Calculated properties

| compound | space group | case | functional | result |
|---|---|---|---|---|
| YGaO$_{2}$S | P4mm | - | LDA | volume 15 Å³ per atom |
| Ca$_{4}$CdSi$_{7}$ | P$\bar{6}$m2 | - | r²SCAN | magnetic moment per atom 0.0 μB per atom |
| Sr$_{2}$CaB$_{2}$Se$_{6}$ | C2/m | - | PBEsol | volume 25 Å³ per atom |
| CaAg$_{4}$Sb$_{2}$ | R$\bar{3}$m | - | r²SCAN | volume 22 Å³ per atom |
| NbC | P-6m2 | - | PET-OMat-S (machine-learned potential) | softest optical mode frequency at q = 0 (negative if unstable) 398.4 cm-1 |
| SrCeAgSe$_{3}$ | Cmcm | - | HSE06 | calculated band gap E$_{g}$ 2.3 eV |
| Ba$_{2}$Zn$_{3}$In$_{5}$ | Ibam | - | r²SCAN | (ρλ)_max (worst transport axis) 22.5 ×10⁻¹⁶ Ω m² |
| Ti$_{4}$Ru$_{6}$Bi$_{2}$SbAs | Cm | -3% equibiaxial strain in (001), other strain components zero | PET-MAD-S 1.6 (machine-learned potential) | total energy per atom referenced to zero strain 41.91 meV atom⁻¹; average in-plane stress (σ$_{xx}$ + σ$_{yy}$)/2 (tensile > 0) -14.15 GPa |